When Cs2CdO2 in I4/mmm is calculated with LDA, the unit cell volume is 254.4 Å³ and the number of formula units Z is 2.
When rhombohedral HgMgSeTe in No. 160 is calculated with r²SCAN, the unit cell volume (hexagonal axes) is 371.4 Å³, the number of formula units Z is 3 and the volume per atom is 30.95 Å³.
When trigonal SnAl2Ba3O9 in No. 164 is calculated with r²SCAN, the unit cell volume is 190.4 Å³ and the number of atoms in the cell is 15.
When YF3 in Cmcm is calculated with r²SCAN, the unit cell volume (Z = 4) is 191.4 Å³ and the volume per atom is 11.96 Å³.
When orthorhombic ordered Sn0.1Si0.4Ge0.5 in No. 44 is calculated with PBE, the unit cell volume is 468.6 Å³, the number of atoms in the cell is 20 and the volume per atom is 23.43 Å³.
When BaSrPd2As4 in Amm2 is calculated with r²SCAN, the unit cell volume is 366.4 Å³ and the number of formula units Z is 2.
When YRhPtPd in Pmmm is calculated with optB88-vdW, the unit cell volume is 69.02 Å³ and the number of formula units Z is 1.
We ran r²SCAN on trigonal AlScTeO6 in No. 149 and found that its unit cell volume (9 atoms) is 97.38 Å³.